Computed values

K2CuIrH6 (P-3m1); vdW-DF-cx; mean electron mass: 0.72 electron masses
trigonal AcRhTeO6 (P312, #149); r²SCAN; mean electron mass: 2.00 electron masses
monoclinic Sr2Ni(BO3)2 (C2/m, #12); r²SCAN+U; mean electron mass: 17.00 electron masses
triclinic Mg2Zn3SSe4 (P1, #1); AK13; mean electron mass: 0.31 electron masses